Crystal; Symmetry; Case; Method; Result
KLi₃GeO₄ (001); P-1, triclinic; O termination above O and Li; DFT-r2SCAN; "occupied surface-state energy relative to the VBM 0.48 eV; energy of the lowest unoccupied surface state below the CBM 0.19 eV; azimuthally averaged tensile surface stress -0.2 N/m"
Cs₂PdH₄ (201); P4₂/mnm, tetragonal; H termination above half a plane of Cs, H and Pd; r2SCAN+rVV10; "occupied surface-state energy relative to the VBM 0.36 eV; azimuthally averaged tensile surface stress 0.2 N/m"